Computed values

the Mg-Cu-In compound Mg<sub>2</sub>CuIn<sub>3</sub> in Cmcm was studied in r²SCAN, where its mean Bader charge (Mg) equals 1.52 e, its mean Bader charge (Cu) equals -0.88 e and its mean Bader charge (In) equals -0.72 e.
δ-AuSn in P6<sub>3</sub>/mmc was studied in vdW-DF, where its density of states within about 0.2 eV of the Fermi level equals 0.379 states/eV per atom and its mean Fermi velocity equals 10.75 10⁵ m/s.
half-Heusler ZrCoBi (at 300 K) was studied in r²SCAN, where its cubic forces at classical thermal displacements percent of harmonic equals 12, its four phonon percent of heat carrying phonons scattering equals 4 and its tunnelling percent of conductivity equals 0.00.
R-3 BaSnF6(11-20) on F-43m AlP(110) was studied in r²SCAN+rVV10 with HSE06 band edges, where its valence offset (film less substrate) equals -5.90 eV and its conduction offset (film less substrate) equals -0.418 eV.